First-principles data

A neutral In-on-Au antisite defect (10-fold site) in Au₄In₂Sb [P2₁/m, no. 11] (28-atom host supercell, chemical potentials taken from the elemental phases) was studied in r²SCAN, where its formation enthalpy equals 0.02 eV.